When non-crystalline indium tin oxide (In0.9Sn0.1O1.55) is calculated with r2SCAN+rVV10 (remark: a learned potential made the glass), the mean Born charge (In) is 3.26 e, the mean Born charge (O) is -2.15 e and the mean Born charge (Sn) is 4.03 e.
We ran DFT (r2SCAN) on EuLi2GeO2S2 (No. 5) and found that its quadrupole coupling size (Eu) is 257 MHz, its highest NQR line (Eu) is 76.8 MHz, its field gradient Vzz (Ge) is -3.08 ×10²¹ V/m², its field gradient's asymmetry (Ge) is 0.84, its quadrupole coupling size (Ge) is 14.6 MHz and its highest NQR line (Ge) is 2.29 MHz.
We ran DFT (r2SCAN) on Pt on the Au site (5-fold site) in Au3PdLa2Ge4 (No. 99) (1 in 12) and found that its substitution energy is -1.22 eV.
We ran DFT (r2SCAN) on CaTaCu2As3 (P2221) and found that its net magnetic moment is 0.00 μB/atom.
We ran DFT (r2SCAN) on SnHfLaNaO6 (No. 146) and found that its shear modulus (Hill average) is 54.60 GPa, its Young's modulus (Hill average) is 147.0 GPa, its elastic constant C11 is 287.7 GPa, its elastic constant C12 is 125.8 GPa, its elastic constant C13 is 98.93 GPa and its elastic constant C33 is 227.5 GPa.
We ran r2SCAN+rVV10 with HSE06 band edges on N on O's site in PtOF2 (Pca21) and found that its unpaired electrons (charge 0) is 1.
We ran DFT (r2SCAN) on TbPt4In (F-43m) and found that its formation energy is -0.89 eV/atom.
When Pb on Tl's site in TlCuThSe3 (Cmcm) (in the growth that favours it most) is calculated with r2SCAN+rVV10 with HSE06 band edges, the formation energy with Fermi level at valence band top (charge +1) is -0.41 eV and the formation energy with Fermi level at valence band top (charge -1) is 3.33 eV.